Calculated properties

According to DFT (LDA), AgNO3 (silver(I) nitrate) (#167) has a volume of the conventional unit cell (hexagonal axes, 30 atoms) of 356.3 Å³ and a volume per atom of 11.88 Å³.

According to DFT-PBEsol, Pd3PtNi6 (#6) has a volume of the conventional unit cell of 122.7 Å³, a number of atoms in the cell of 10 and a volume per atom of 12.27 Å³.

At the optB88-vdW level, Na2Ti6O13 (C2/m) shows a volume of the conventional unit cell (42 atoms) of 517.0 Å³ and a volume per atom of 12.31 Å³.

According to DFT-r2SCAN, K2SnO3 (potassium metastannate) (#62) has a volume of the conventional unit cell of 418.8 Å³ and a number of atoms in the cell of 24.

At the DFT-PBE level, PtPdGe2 (#31) shows a volume of the conventional unit cell of 133.9 Å³ and a number of formula units Z of 2.

According to r²SCAN+rVV10, AgScP2Se6 (P-31c) has a volume of the conventional unit cell (20 atoms) of 485.8 Å³.

According to DFT-r2SCAN, ZnSiSb2 (I-42d) has a volume of the conventional unit cell (16 atoms) of 439.4 Å³.

At the DFT-r2SCAN level, AcCuSe2 (#36) shows a volume of the conventional unit cell of 403.0 Å³ and a number of atoms in the cell of 16.